Simulation summary

| crystal | space group | case | method | remark | result |
|---|---|---|---|---|---|
| Rb$_2$SbB$_3$O$_8$ | P2$_1$/c | oxygen vacancy (V$_{\mathrm{O}}$), atomic position 4e: 0.05, 0.65, 0.71 | r²SCAN with HSE06 band edges | further charges may be stable | zero-phonon energy for electron capture at a centre of charge +1 3.27 eV; relaxation energy for electron capture in charge state +1 1.57 eV; mean phonon energy ħω for electron capture at q = +1 79 meV; classical barrier for nonradiative electron capture in the +1 charge state 0.46 eV; peak photon energy emitted if electron capture by the +1 charge state is radiative 1.70 eV; luminescence band width at 300 K for capture of an electron by the defect with charge +1 0.87 eV |
| HfTiO4 | P-1 | Nb on Hf's site | r²SCAN with HSE06 band edges | - | zero-phonon line energy E$_{ZPL}$ for capture of a hole by the defect with charge 0 3.74 eV; Franck–Condon shift for hole capture at charge 0 0.63 eV; mean phonon energy E$_{ph}$ for capture of a hole by the 0 charge state 79 meV; lower bound on the HR factor for hole capture at charge 0 8.0; luminescence band maximum for radiative capture of a hole by the defect with charge 0 3.11 eV |
| SrGa$_2$O$_4$ | P2$_1$/c | antisite gallium on the strontium sublattice (Ga$_{\mathrm{Sr}}$), atomic position 4e: 0.22, 0.61, 0.23 | r²SCAN with HSE06 band edges | - | zero-phonon line energy E$_{ZPL}$ for capture of a hole by the defect with charge 0 2.79 eV; Franck–Condon shift for hole capture at charge 0 1.49 eV; mean phonon energy E$_{ph}$ for capture of a hole by the 0 charge state 44 meV; luminescence band maximum for radiative capture of a hole by the defect with charge 0 1.30 eV; spectral width of the emission at T = 300 K (h⁺ capture, initial q = 0) 0.73 eV |
| K$_2$TiO$_3$ | Cmcm | chlorine replacing oxygen (Cl$_{\mathrm{O}}$), Wyckoff position 4c at (0, 0.84, 0.25) | r²SCAN with HSE06 band edges | - | zero-phonon line energy E$_{ZPL}$ for capture of a hole by the defect with charge 0 3.80 eV; Franck–Condon shift for hole capture at charge 0 1.13 eV; mean phonon energy E$_{ph}$ for capture of a hole by the 0 charge state 62 meV; lower bound on the HR factor for hole capture at charge 0 18.3; classical nonradiative hole-trapping barrier (defect charge 0 before capture) 1.57 eV; luminescence band maximum for radiative capture of a hole by the defect with charge 0 2.67 eV |
| Zn$_2$SnSiAs$_4$ | I$\bar{4}$ | phosphorus replacing silicon (P$_{\mathrm{Si}}$) | r²SCAN with HSE06 band edges | - | zero-phonon line energy E$_{ZPL}$ for capture of a hole by the defect with charge 0 1.12 eV; Franck–Condon shift for hole capture at charge 0 0.17 eV; mean phonon energy E$_{ph}$ for capture of a hole by the 0 charge state 23 meV; lower bound on the HR factor for hole capture at charge 0 7.5; classical nonradiative hole-trapping barrier (defect charge 0 before capture) 1.29 eV; luminescence band maximum for radiative capture of a hole by the defect with charge 0 0.94 eV |
| La2CuGaSe5 | Cmc21 | Ga on La's site, site 4a at 0 0.12 0 | r²SCAN+rVV10 with HSE06 band edges | further charges may be stable | zero-phonon line energy E$_{ZPL}$ for capture of a hole by the defect with charge -1 1.07 eV; Franck–Condon shift for hole capture at charge -1 0.66 eV; mean phonon energy E$_{ph}$ for capture of a hole by the -1 charge state 13 meV; lower bound on the HR factor for hole capture at charge -1 50.4; classical nonradiative hole-trapping barrier (defect charge -1 before capture) 0.06 eV |
| ZnBeSe2 | I-42d | Al on Be's site | r²SCAN with HSE06 band edges | - | zero-phonon line energy E$_{ZPL}$ for capture of a hole by the defect with charge -1 2.74 eV; Franck–Condon shift for hole capture at charge -1 1.00 eV; mean phonon energy E$_{ph}$ for capture of a hole by the -1 charge state 26 meV; lower bound on the HR factor for hole capture at charge -1 38.0; classical nonradiative hole-trapping barrier (defect charge -1 before capture) 0.77 eV; luminescence band maximum for radiative capture of a hole by the defect with charge -1 1.75 eV |
| BCl2KO3Zn2 | R32 | sulfur substituting for chlorine | r²SCAN with HSE06 band edges | - | zero-phonon line energy E$_{ZPL}$ for capture of a hole by the defect with charge -1 2.94 eV; Franck–Condon shift for hole capture at charge -1 0.82 eV; mean phonon energy E$_{ph}$ for capture of a hole by the -1 charge state 44 meV; lower bound on the HR factor for hole capture at charge -1 18.5; classical nonradiative hole-trapping barrier (defect charge -1 before capture) 1.36 eV; luminescence band maximum for radiative capture of a hole by the defect with charge -1 2.11 eV |